AgAsInO5 (P-1, triclinic) by r2SCAN meta-GGA => unit-cell volume (Z = 4) 424.6 Å³